r2SCAN+rVV10 gives Ba4OF6 (space group P42/nmc) a unit cell volume (22 atoms) of 466.4 Å³.
r2SCAN gives Cu3Pt (space group Pmm2) a unit cell volume (Z = 1) of 50.47 Å³.
PBE gives K2CuFeH6 (space group P4/mmm) a unit cell volume of 112.8 Å³, a number of formula units Z of 1 and a volume per atom of 11.28 Å³.
SevenNet-l3i5 (machine-learned potential) predicts that Hf3ZrN4 (space group R-3m) has a unit cell volume (hexagonal axes) of 283.9 Å³ and a number of formula units Z of 3.